r²SCAN gives La5PdAu2 (Pbam) a La 5d PDOS per atom integrated over occupied states of 2.2, a barycentre of the filled part of the La 5d band referenced to the Fermi energy of -1.60 eV, a La 4f PDOS per atom integrated over occupied states of 0.1, a barycentre of the filled part of the La 4f band referenced to the Fermi energy of -1.70 eV, a Pd 4d PDOS per atom integrated over occupied states of 9.1 and a barycentre of the filled part of the Pd 4d band referenced to the Fermi energy of -4.03 eV.
r²SCAN+rVV10 with HSE06 band edges gives In on P's site in wurtzite InP (P63mc) a (-1/-2) CTL above the VBM of 1.33 eV and a (-1/-2) CTL below the CBM of 0.14 eV.